Simulation summary

SrLa2S2F4 [I4/mmm]
functional: hybrid DFT (HSE06)
calculated bandgap: 2.7 eV

tetragonal La2Au3ZnGa4 [P-4m2]
functional: DFT (r2SCAN)
number of electrons in occupied 3d states per Zn atom: 9.9
Zn 3d-band center vs. EF (occupied states): -7.40 eV
number of electrons in occupied 4s states per Ga atom: 1.3
Ga 4s-band center vs. EF (occupied states): -6.49 eV
number of electrons in occupied 4p states per Ga atom: 2.4
Ga 4p-band center vs. EF (occupied states): -2.88 eV